Crystal, Space group, Method, Mean interband ε2 from 800 to 2500 nm
tetragonal Sc4Co3Al16, P4/mmm, DFT-r2SCAN, 36